Calculated properties

Formula; Space group; System; experiment; Functional; Remark; Result
Ni2CuAl2; P3m1; (11-20) surface, 5.9 Å film; -; r2SCAN+rVV10; -; electronic density of states near the Fermi level (within about 0.2 eV) 0.547 states/eV per atom
AgInGa4Te8; C2; -; -; r2SCAN+rVV10; -; "lattice vibrational free energy at 50 K 21 meV/atom; lattice vibrational free energy at 100 K 14 meV/atom; lattice vibrational free energy at 200 K -14 meV/atom; lattice vibrational free energy at 298 K -54 meV/atom; lattice vibrational free energy at 600 K -219 meV/atom; lattice vibrational free energy at 1000 K -498 meV/atom"
Sc2O3 (scandium sesquioxide); P63/mmc, hexagonal; cell parameters taken from Ga2O3; unstrained Sc2O3 (Ia-3): bulk modulus 154 GPa; r2SCAN; -; incompressibility 355 GPa
ordered Ba0.125Sr0.625Ca0.25; Pbam, orthorhombic; -; -; r2SCAN; -; "unsigned quadrupole coupling constant (QCC) of Ca 0.191 MHz; highest-frequency Ca NQR line 0.041 MHz"
Pt dissolved in Cu at 550 K; -; -; -; r2SCAN; -; "grain boundary segregation free energy -0.174 eV; E_seg at the most stable site -0.396 eV; change in crystal volume due to one solute atom 4.86 Å³"
AuRu; P4/nmm, tetragonal; cell parameters taken from NiAu; -; PBEsol; -; minimum optical phonon frequency ω_min at the Γ point (imaginary modes negative) 137.8 cm-1
(101) AlAu4Cu5 surface; P-1, triclinic; -; -; r2SCAN; -; surface energy 1.24 J m-2
CaTe4Y2; P2/m, monoclinic; -; -; HSE06 + SOC; -; "600 K conductivity-to-relaxation-time ratio (undoped) 0.00056 ×10¹⁸ per Ω m s; 900 K conductivity-to-relaxation-time ratio (undoped) 0.021 ×10¹⁸ per Ω m s"
ordered WSe0.8S1.2; R3m, rhombohedral; -; -; HSE06; -; calculated smallest direct gap 1.30 eV
B4CuO10Sc2; P21/c, monoclinic; -; -; r2SCAN; -; "rms vibrational amplitude of Cu in the a direction at 298 K 0.057 angstrom; rms vibrational amplitude of Cu in the b direction at 298 K 0.083 angstrom; rms thermal displacement of Cu atoms parallel to c at 298 K 0.055 angstrom; rms vibrational amplitude of Sc in the a direction at 298 K 0.067 angstrom; rms vibrational amplitude of Sc in the b direction at 298 K 0.064 angstrom; rms thermal displacement of Sc atoms parallel to c at 298 K 0.059 angstrom"
K6O7Si2; P21/c, monoclinic; holes; -; r2SCAN + SOC; The holes are so heavy that they may hop rather than move in bands, which the calculation assumes; "Seebeck coefficient (1e+18 cm⁻³ doping, 600 K) 800 μV/K; Seebeck coefficient (1e+19 cm⁻³ doping, 600 K) 601 μV/K; Seebeck coefficient (1e+20 cm⁻³ doping, 600 K) 403 μV/K; Seebeck coefficient (1e+21 cm⁻³ doping, 600 K) 202 μV/K"
AsCoHO5Sr; P212121, orthorhombic; -; -; r2SCAN+U; -; "Sr-site V_zz -5.62 ×10²¹ V/m²; asymmetry parameter of the electric field gradient at Sr 0.21; unsigned quadrupole coupling constant (QCC) of Sr 41.5 MHz; highest-frequency Sr NQR line 6.89 MHz; Co-site V_zz 10.3 ×10²¹ V/m²; asymmetry parameter of the electric field gradient at Co 0.30"
(111) PtSeSn surface; P213, cubic; -; -; r2SCAN; may be polar; surface energy 1.02 J m-2
AsSbSnZn; Cc, monoclinic; -; -; HSE06 + SOC; -; "intrinsic conductivity per unit relaxation time (σ/τ) along the best-conducting principal axis at T = 300 K 0.00016 ×10¹⁸ per Ω m s; intrinsic conductivity per unit relaxation time (σ/τ) along the best-conducting principal axis at T = 600 K 0.034 ×10¹⁸ per Ω m s; intrinsic conductivity per unit relaxation time (σ/τ) along the best-conducting principal axis at T = 900 K 0.27 ×10¹⁸ per Ω m s; intrinsic conductivity per relaxation time σ/τ at 300 K along the second most conductive axis 9.7e-05 ×10¹⁸ per Ω m s; intrinsic conductivity per relaxation time σ/τ at 600 K along the second most conductive axis 0.023 ×10¹⁸ per Ω m s; intrinsic conductivity per relaxation time σ/τ at 900 K along the second most conductive axis 0.19 ×10¹⁸ per Ω m s"
Cu2GaLa3; Cmmm, orthorhombic; -; -; r2SCAN; -; "shortest La–Cu bond length 3.10 angstrom; shortest La–Ga bond length 3.20 angstrom"
CoIr5W2; Amm2, orthorhombic; -; -; r2SCAN; -; "shear modulus of elasticity 184 GPa; elastic modulus 470 GPa; Poisson ratio 0.27; density 20.4 g/cm^3; hydrostatic bulk modulus 347 GPa; elastic anisotropy (universal index) 0.09"
GeSiTe2Y4; Cmmm, orthorhombic; -; -; PET-OMat-S (machine-learned potential); -; E_f -1.09 eV per atom
CdCl8Mn3; R-3m, rhombohedral; -; -; r2SCAN+U+rVV10; -; magnetization M 0.00 Bohr magnetons per atom
GaN3Sc2; C2/m, monoclinic; -; -; PBEsol; -; "density 5.259 g/cm^3; mean nearest-neighbour (NN) spacing 2.159 angstrom; unit-cell edge length a 10.31 angstrom; b 3.115 angstrom; lattice parameter c 8.804 angstrom; angle between the a and c axes of the conventional cell 115.8 degrees"
Na2O7RaU2; I4/mmm, tetragonal; -; -; r2SCAN+U shifted to the HSE06 gap; -; "index of refraction at 589 nm for light polarized perpendicular to the c-axis 1.98; index of refraction along c at a wavelength of 589 nm 2.01"
Al2As3GaSi4; R3m, rhombohedral; -; -; r2SCAN+rVV10; -; calculated smallest direct gap 1.29 eV
Ba2H7Re; Cm, monoclinic; -; -; PBEsol; -; "S-wave velocity of the polycrystalline material 1.496 km/s; θ_D from elastic constants 208.4 K"
AgGaSe2 (silver selenogallate); P-4m2, tetragonal; evaluated at temperature T = 300 K; AgGaSe2 (chalcopyrite, I-42d): thermal conductivity 0.011 W/(cm K) (single crystal); r2SCAN+rVV10; -; "lattice heat conductivity 1.2 W/(m·K); phonon thermal conductivity of the isotopically pure crystal 1.2 W/(m·K); phonon thermal conductivity κ_ph in grains of size 100 nm 1.0 W/(m·K); lattice contribution to the thermal diffusivity 0.73 mm²/s; C_V per unit volume 1.62 MJ/(m³ K); anharmonic phonon line width in % of frequency (heat-capacity-weighted average) 6.7"
ordered Ga0.5Al0.5Sb; I-42d, tetragonal; -; -; r2SCAN+rVV10; -; E_f -0.22 eV per atom